Calculated properties

* trigonal ZrTa2C3 (space group P-3m1, no. 164): DFT (r2SCAN) unit cell volume 70.08 Å³, number of formula units Z 1, volume per atom 11.68 Å³
* hexagonal Ca(SeH)I (space group P6_3mc, no. 186): r²SCAN+rVV10 cell volume V (8 atoms) 233.2 Å³
* monoclinic TiCl3 (space group C2/m, no. 12): r²SCAN+U+rVV10 cell volume V (16 atoms) 387.5 Å³, volume per atom 24.22 Å³
* tetragonal BaMgAu2In (space group I-4m2, no. 119): DFT (r2SCAN) unit cell volume 256.9 Å³, number of formula units Z 2
* rhombohedral NbCo3B2 (space group R-3m, no. 166): DFT (PBE) conventional cell volume (hexagonal axes, 54 atoms) 528.1 Å³
* tetragonal AgIrF6 (space group P4_2/mcm, no. 132): DFT (PBE) unit cell volume 242.6 Å³, number of atoms in the cell 16, volume per atom 15.16 Å³
* monoclinic Be2(BH4)F3 (space group C2, no. 5): r²SCAN+rVV10 volume of the unit cell (20 atoms) 193.4 Å³
* rhombohedral HfSiC2 (space group R3m, no. 160): DFT (LDA) cell volume V (hexagonal axes) 152.8 Å³, number of formula units Z 3, volume per atom 12.74 Å³